{"compound": "Eu4OCl6", "space_group": "P63mc, no. 186", "method": "r2SCAN+rVV10", "bulk over shear modulus": 2.64, "longitudinal sound speed [km/s]": 3.55, "transverse sound speed [km/s]": 1.78, "mean sound speed [km/s]": 2.00, "Debye temperature [K]": 205, "minimum lattice thermal conductivity [W/(m K)]": 0.47}
{"compound": "SrAg5", "space_group": "P6/mmm, no. 191", "method": "LDA", "remark": "without LO-TO splitting", "highest zone-center phonon frequency [cm⁻¹]": 230}
{"compound": "CuNbO3F", "space_group": "P-1", "system": "at 300 K", "method": "r²SCAN", "median speed (heat carriers along the worst direction) [km/s]": 1.5, "median lifetime (heat carriers along the worst direction) [ps]": 7.9}
{"compound": "Cr2AuSe4", "space_group": "Fd-3m, no. 227", "method": "GGA-PBEsol", "density of states within about 0.4 eV of the Fermi level [states/eV per atom]": 0.378, "spin polarisation near the Fermi level [%]": 59.51, "shear modulus (Hill average) [GPa]": 20.69, "Young's modulus (Hill average) [GPa]": 57.50, "elastic constant C11 [GPa]": 109.0, "elastic constant C12 [GPa]": 75.60}
{"compound": "BaCa2MgZn4", "space_group": "R-3m, no. 166", "method": "r²SCAN", "unscreened plasma energy of free electrons [eV]": 2.68, "least unscreened plasma energy over polarisations [eV]": 2.61, "lowest plasmon [eV]": 9.87, "plasmonic quality −ε1/ε2 at 633 nm": 0.83, "sunlight absorbed by an opaque piece [%]": 33, "daylight through a 10 nm film [%]": 36}
{"compound": "K4HgNp3O12", "space_group": "Im-3m, no. 229", "method": "HSE06", "theoretical band gap [eV]": 2.68}
{"compound": "MnSbS2Br", "space_group": "C2/m, no. 12", "method": "r2SCAN+rVV10", "elastic constant (C46) [GPa]": 5.5}
{"compound": "Ba4As2IBr", "space_group": "P2/m, no. 10", "method": "r2SCAN+rVV10", "mean Bader charge (Ba) [e]": 1.36, "mean Bader charge (As) [e]": -1.87, "mean Bader charge (I) [e]": -0.82, "mean Bader charge (Br) [e]": -0.86}